crystal; symmetry; method; r²SCAN adsorption energy of Cl [eV]; hydrogen adsorption energy minus chlorine adsorption energy with the r2SCAN meta-GGA functional [eV]
cubic GaMo4Se4S4(100); F-43m; DFT-r2SCAN; -0.27; 0.75